Calculated properties

## orthorhombic lanthanum copper oxide La2Cu2O5 in Pbam, No. 55, Ta-for-Cu substitution (Ta_Cu), 1-in-8 replacement
r2SCAN+SOC results
substitution energy: -5.51 eV